Computed values

Crystal & Symmetry & System & Theory & Remark & Result \\
\hline
Bi$_{2}$O$_{6}$SrZr & R3 & holes & HSE06 + spin-orbit coupling & The holes are so heavy that they may hop rather than move in bands, which the calculation assumes & thermoelectric power at 900 K and a carrier density of 1e+18 cm⁻³ 803 μV/K; thermoelectric power at 900 K and a carrier density of 1e+19 cm⁻³ 604 μV/K; thermoelectric power at 900 K and a carrier density of 1e+20 cm⁻³ 406 μV/K; thermoelectric power at 900 K and a carrier density of 1e+21 cm⁻³ 203 μV/K \\
CdZn3Te4 & P-43m & holes & r2SCAN + spin-orbit coupling & - & thermoelectric power at 900 K and a carrier density of 1e+18 cm⁻³ 618 μV/K; thermoelectric power at 900 K and a carrier density of 1e+19 cm⁻³ 421 μV/K; thermoelectric power at 900 K and a carrier density of 1e+20 cm⁻³ 231 μV/K; thermoelectric power at 900 K and a carrier density of 1e+21 cm⁻³ 91 μV/K \\
As$_{2}$O$_{5}$ & P4$_{1}$2$_{1}$2 & holes & HSE06 + spin-orbit coupling & The holes are so heavy that they may hop rather than move in bands, which the calculation assumes & thermoelectric power at 900 K and a carrier density of 1e+18 cm⁻³ 800 μV/K; thermoelectric power at 900 K and a carrier density of 1e+19 cm⁻³ 602 μV/K; thermoelectric power at 900 K and a carrier density of 1e+20 cm⁻³ 404 μV/K; thermoelectric power at 900 K and a carrier density of 1e+21 cm⁻³ 206 μV/K \\
LiP5 & Pna21 & holes & HSE06 + spin-orbit coupling & - & thermoelectric power at 900 K and a carrier density of 1e+18 cm⁻³ 705 μV/K; thermoelectric power at 900 K and a carrier density of 1e+19 cm⁻³ 507 μV/K; thermoelectric power at 900 K and a carrier density of 1e+20 cm⁻³ 311 μV/K; thermoelectric power at 900 K and a carrier density of 1e+21 cm⁻³ 133 μV/K \\
Ba4Hf3S10 & I4/mmm & holes & HSE06 + spin-orbit coupling & - & thermoelectric power at 900 K and a carrier density of 1e+18 cm⁻³ 762 μV/K; thermoelectric power at 900 K and a carrier density of 1e+19 cm⁻³ 569 μV/K; thermoelectric power at 900 K and a carrier density of 1e+20 cm⁻³ 371 μV/K; thermoelectric power at 900 K and a carrier density of 1e+21 cm⁻³ 175 μV/K \\
AsO$_{5}$V & Pnma & conduction electrons & HSE06 + spin-orbit coupling & The electrons are so heavy that they may hop rather than move in bands, which the calculation assumes & thermoelectric power at 900 K and a carrier density of 1e+18 cm⁻³ -805 μV/K; thermoelectric power at 900 K and a carrier density of 1e+19 cm⁻³ -607 μV/K; thermoelectric power at 900 K and a carrier density of 1e+20 cm⁻³ -408 μV/K; thermoelectric power at 900 K and a carrier density of 1e+21 cm⁻³ -210 μV/K \\
CdSbS2Br & C2/m & holes & r2SCAN + spin-orbit coupling & - & thermoelectric power at 900 K and a carrier density of 1e+18 cm⁻³ 754 μV/K; thermoelectric power at 900 K and a carrier density of 1e+19 cm⁻³ 556 μV/K; thermoelectric power at 900 K and a carrier density of 1e+20 cm⁻³ 358 μV/K; thermoelectric power at 900 K and a carrier density of 1e+21 cm⁻³ 168 μV/K \\
LaTe2 & Pma2 & holes & r2SCAN + spin-orbit coupling & The undoped crystal's own electrons and holes change the coefficient by 10 μV/K or more up to 10²⁰ per cm³ at 300 K, up to 10²⁰ at 600 K and up to 10²⁰ at 900 K, and the second set's often at heavier doping and lower temperature too. Those values hang on the overlap, and on giving electrons and holes the same relaxation time. r2SCAN can close a real gap. HSE06 gives these bands no gap & thermoelectric power at 900 K and a carrier density of 1e+18 cm⁻³ 72 μV/K; thermoelectric power at 900 K and a carrier density of 1e+19 cm⁻³ 74 μV/K; thermoelectric power at 900 K and a carrier density of 1e+20 cm⁻³ 82 μV/K; thermoelectric power at 900 K and a carrier density of 1e+21 cm⁻³ 38 μV/K \\
ordered BeTe$_{0.5}$Se$_{0.5}$ & P-4m2 & holes & HSE06 + spin-orbit coupling & - & thermoelectric power at 900 K and a carrier density of 1e+18 cm⁻³ 593 μV/K; thermoelectric power at 900 K and a carrier density of 1e+19 cm⁻³ 398 μV/K; thermoelectric power at 900 K and a carrier density of 1e+20 cm⁻³ 223 μV/K; thermoelectric power at 900 K and a carrier density of 1e+21 cm⁻³ 97 μV/K \\
tetragonal AgCl$_{2}$Cs & - & conduction electrons & r2SCAN + spin-orbit coupling & - & thermoelectric power at 900 K and a carrier density of 1e+18 cm⁻³ -510 μV/K; thermoelectric power at 900 K and a carrier density of 1e+19 cm⁻³ -314 μV/K; thermoelectric power at 900 K and a carrier density of 1e+20 cm⁻³ -138 μV/K \\
AgBaTe$_{3}$Y & Cmcm & conduction electrons & HSE06 + spin-orbit coupling & - & thermoelectric power at 900 K and a carrier density of 1e+18 cm⁻³ -573 μV/K; thermoelectric power at 900 K and a carrier density of 1e+19 cm⁻³ -381 μV/K; thermoelectric power at 900 K and a carrier density of 1e+20 cm⁻³ -194 μV/K; thermoelectric power at 900 K and a carrier density of 1e+21 cm⁻³ -61 μV/K \\
AsGa$_{3}$Se$_{3}$ & Cm & holes & HSE06 + spin-orbit coupling & - & thermoelectric power at 900 K and a carrier density of 1e+18 cm⁻³ 678 μV/K; thermoelectric power at 900 K and a carrier density of 1e+19 cm⁻³ 481 μV/K; thermoelectric power at 900 K and a carrier density of 1e+20 cm⁻³ 283 μV/K; thermoelectric power at 900 K and a carrier density of 1e+21 cm⁻³ 86 μV/K \\
Mg$_{2}$O$_{4}$Pd & Imma & conduction electrons & r2SCAN + spin-orbit coupling & The undoped crystal's own electrons and holes change the coefficient by 10 μV/K or more up to 10¹⁸ per cm³ at 900 K, and the second set's often at heavier doping and lower temperature too. Those values hang on the gap, and on giving electrons and holes the same relaxation time. r2SCAN usually makes a gap too narrow. HSE06 gives these bands a gap of 2.47 eV & thermoelectric power at 900 K and a carrier density of 1e+18 cm⁻³ -574 μV/K; thermoelectric power at 900 K and a carrier density of 1e+19 cm⁻³ -543 μV/K; thermoelectric power at 900 K and a carrier density of 1e+20 cm⁻³ -349 μV/K; thermoelectric power at 900 K and a carrier density of 1e+21 cm⁻³ -168 μV/K \\
Ag2CdSnTe2Se2 & Fmm2 & electrons & r2SCAN + spin-orbit coupling & The undoped crystal's own electrons and holes change the coefficient by 10 μV/K or more up to 10¹⁸ per cm³ at 300 K, up to 10¹⁹ at 600 K and up to 10¹⁹ at 900 K, and the second set's often at heavier doping and lower temperature too. Those values hang on the gap, and on giving electrons and holes the same relaxation time. r2SCAN usually makes a gap too narrow. HSE06 gives these bands a gap of 0.35 eV & thermoelectric power at 900 K and a carrier density of 1e+18 cm⁻³ -41 μV/K; thermoelectric power at 900 K and a carrier density of 1e+19 cm⁻³ -73 μV/K; thermoelectric power at 900 K and a carrier density of 1e+20 cm⁻³ -119 μV/K \\
ZnNi(CN)4 & P42/mcm & electrons & r2SCAN + spin-orbit coupling & - & thermoelectric power at 900 K and a carrier density of 1e+18 cm⁻³ -775 μV/K; thermoelectric power at 900 K and a carrier density of 1e+19 cm⁻³ -577 μV/K; thermoelectric power at 900 K and a carrier density of 1e+20 cm⁻³ -378 μV/K; thermoelectric power at 900 K and a carrier density of 1e+21 cm⁻³ -180 μV/K \\
Li$_{3}$O$_{4}$Sb & P2/c & holes & HSE06 + spin-orbit coupling & - & thermoelectric power at 900 K and a carrier density of 1e+18 cm⁻³ 868 μV/K; thermoelectric power at 900 K and a carrier density of 1e+19 cm⁻³ 670 μV/K; thermoelectric power at 900 K and a carrier density of 1e+20 cm⁻³ 472 μV/K; thermoelectric power at 900 K and a carrier density of 1e+21 cm⁻³ 276 μV/K \\
BiCa$_{2}$MgSb & Cmc2$_{1}$ & holes & r2SCAN + spin-orbit coupling & The undoped crystal's own electrons and holes change the coefficient by 10 μV/K or more up to 10¹⁹ per cm³ at 600 K and up to 10¹⁹ at 900 K, and the second set's often at heavier doping and lower temperature too. Those values hang on the gap, and on giving electrons and holes the same relaxation time. r2SCAN usually makes a gap too narrow. HSE06 gives these bands a gap of 0.35 eV & thermoelectric power at 900 K and a carrier density of 1e+18 cm⁻³ 7 μV/K; thermoelectric power at 900 K and a carrier density of 1e+19 cm⁻³ 151 μV/K; thermoelectric power at 900 K and a carrier density of 1e+20 cm⁻³ 146 μV/K \\
BiGaHf$_{2}$Ni$_{2}$ & I-42d & conduction electrons & r2SCAN + spin-orbit coupling & The undoped crystal's own electrons and holes change the coefficient by 10 μV/K or more up to 10¹⁹ per cm³ at 600 K and up to 10²⁰ at 900 K, and the second set's often at heavier doping and lower temperature too. Those values hang on the gap, and on giving electrons and holes the same relaxation time. HSE06 gives these bands a gap of 0.42 eV & thermoelectric power at 900 K and a carrier density of 1e+18 cm⁻³ -108 μV/K; thermoelectric power at 900 K and a carrier density of 1e+19 cm⁻³ -193 μV/K; thermoelectric power at 900 K and a carrier density of 1e+20 cm⁻³ -284 μV/K; thermoelectric power at 900 K and a carrier density of 1e+21 cm⁻³ -128 μV/K \\
O$_{3}$Te & Pnna & conduction electrons & r2SCAN + spin-orbit coupling & - & thermoelectric power at 900 K and a carrier density of 1e+18 cm⁻³ -535 μV/K; thermoelectric power at 900 K and a carrier density of 1e+19 cm⁻³ -339 μV/K; thermoelectric power at 900 K and a carrier density of 1e+20 cm⁻³ -158 μV/K \\
CaF$_{6}$MgSr & P-31c & holes & HSE06 + spin-orbit coupling & The holes are so heavy that they may hop rather than move in bands, which the calculation assumes & thermoelectric power at 900 K and a carrier density of 1e+18 cm⁻³ 924 μV/K; thermoelectric power at 900 K and a carrier density of 1e+19 cm⁻³ 726 μV/K; thermoelectric power at 900 K and a carrier density of 1e+20 cm⁻³ 527 μV/K; thermoelectric power at 900 K and a carrier density of 1e+21 cm⁻³ 328 μV/K \\
NbRhSn & F-43m & electrons & HSE06 + spin-orbit coupling & - & thermoelectric power at 900 K and a carrier density of 1e+18 cm⁻³ -600 μV/K; thermoelectric power at 900 K and a carrier density of 1e+19 cm⁻³ -407 μV/K; thermoelectric power at 900 K and a carrier density of 1e+20 cm⁻³ -222 μV/K; thermoelectric power at 900 K and a carrier density of 1e+21 cm⁻³ -110 μV/K \\
LiO$_{2}$Ta & P6$_{3}$/mmc & holes & HSE06 + spin-orbit coupling & - & thermoelectric power at 900 K and a carrier density of 1e+18 cm⁻³ 603 μV/K; thermoelectric power at 900 K and a carrier density of 1e+19 cm⁻³ 406 μV/K; thermoelectric power at 900 K and a carrier density of 1e+20 cm⁻³ 218 μV/K; thermoelectric power at 900 K and a carrier density of 1e+21 cm⁻³ 102 μV/K \\
O$_{2}$Ti & Pnma & conduction electrons & HSE06 + spin-orbit coupling & - & thermoelectric power at 900 K and a carrier density of 1e+18 cm⁻³ -801 μV/K; thermoelectric power at 900 K and a carrier density of 1e+19 cm⁻³ -603 μV/K; thermoelectric power at 900 K and a carrier density of 1e+20 cm⁻³ -405 μV/K; thermoelectric power at 900 K and a carrier density of 1e+21 cm⁻³ -210 μV/K \\
OSnSrTe & Pnma & conduction electrons & r2SCAN + spin-orbit coupling & - & thermoelectric power at 900 K and a carrier density of 1e+18 cm⁻³ -710 μV/K; thermoelectric power at 900 K and a carrier density of 1e+19 cm⁻³ -521 μV/K; thermoelectric power at 900 K and a carrier density of 1e+20 cm⁻³ -325 μV/K; thermoelectric power at 900 K and a carrier density of 1e+21 cm⁻³ -146 μV/K \\
KNaSO4 & P3m1 & holes & HSE06 + spin-orbit coupling & The holes are so heavy that they may hop rather than move in bands, which the calculation assumes & thermoelectric power at 900 K and a carrier density of 1e+18 cm⁻³ 891 μV/K; thermoelectric power at 900 K and a carrier density of 1e+19 cm⁻³ 692 μV/K; thermoelectric power at 900 K and a carrier density of 1e+20 cm⁻³ 494 μV/K; thermoelectric power at 900 K and a carrier density of 1e+21 cm⁻³ 296 μV/K \\
Ba2Si3O8 & P21/c & electrons & HSE06 + spin-orbit coupling & - & thermoelectric power at 900 K and a carrier density of 1e+18 cm⁻³ -535 μV/K; thermoelectric power at 900 K and a carrier density of 1e+19 cm⁻³ -338 μV/K; thermoelectric power at 900 K and a carrier density of 1e+20 cm⁻³ -150 μV/K \\
GeSTh & I4/mmm & holes & HSE06 + spin-orbit coupling & - & thermoelectric power at 900 K and a carrier density of 1e+18 cm⁻³ 57 μV/K; thermoelectric power at 900 K and a carrier density of 1e+19 cm⁻³ 56 μV/K; thermoelectric power at 900 K and a carrier density of 1e+20 cm⁻³ 54 μV/K \\
AlGa$_{2}$La$_{3}$O$_{9}$ & P-3m1 & holes & HSE06 + spin-orbit coupling & - & thermoelectric power at 900 K and a carrier density of 1e+18 cm⁻³ 884 μV/K; thermoelectric power at 900 K and a carrier density of 1e+19 cm⁻³ 686 μV/K; thermoelectric power at 900 K and a carrier density of 1e+20 cm⁻³ 487 μV/K; thermoelectric power at 900 K and a carrier density of 1e+21 cm⁻³ 292 μV/K \\
GeO & Pca21 & electrons & r2SCAN + spin-orbit coupling & - & thermoelectric power at 900 K and a carrier density of 1e+18 cm⁻³ -783 μV/K; thermoelectric power at 900 K and a carrier density of 1e+19 cm⁻³ -585 μV/K; thermoelectric power at 900 K and a carrier density of 1e+20 cm⁻³ -388 μV/K; thermoelectric power at 900 K and a carrier density of 1e+21 cm⁻³ -201 μV/K \\
Ag$_{2}$BaSSe$_{3}$Sn & P1 & holes & HSE06 + spin-orbit coupling & - & thermoelectric power at 900 K and a carrier density of 1e+18 cm⁻³ 517 μV/K; thermoelectric power at 900 K and a carrier density of 1e+19 cm⁻³ 326 μV/K; thermoelectric power at 900 K and a carrier density of 1e+20 cm⁻³ 148 μV/K \\
Ag3(NO3)2(N3) & Cmc21 & holes & r2SCAN + spin-orbit coupling & - & thermoelectric power at 900 K and a carrier density of 1e+18 cm⁻³ 787 μV/K; thermoelectric power at 900 K and a carrier density of 1e+19 cm⁻³ 589 μV/K; thermoelectric power at 900 K and a carrier density of 1e+20 cm⁻³ 390 μV/K; thermoelectric power at 900 K and a carrier density of 1e+21 cm⁻³ 189 μV/K \\
Ge$_{2}$MgSe$_{3}$ & Immm & conduction electrons & HSE06 + spin-orbit coupling & - & thermoelectric power at 900 K and a carrier density of 1e+18 cm⁻³ -590 μV/K; thermoelectric power at 900 K and a carrier density of 1e+19 cm⁻³ -473 μV/K; thermoelectric power at 900 K and a carrier density of 1e+20 cm⁻³ -284 μV/K; thermoelectric power at 900 K and a carrier density of 1e+21 cm⁻³ -126 μV/K \\